Computed values

Q: What does r²SCAN give for Sr3HfRuO7 (space group I4mm, No. 107)?
A: The total magnetic moment is 2.16 μB per formula unit.

Task: estimate the r²SCAN result for ZrPtPb (space group F-43m).
Answer: net magnetic moment 0.00 μB per formula unit

Task: estimate the r²SCAN result for Fr2TlBr5 (space group P4/mmm).
Answer: net moment m per formula unit 0.00 Bohr magnetons

Task: estimate the r²SCAN+rVV10 result for ErZrSbO5 (space group C2/m, No. 12) (remark: 4f moments left out).
Answer: magnetic moment per formula unit 0.00 μB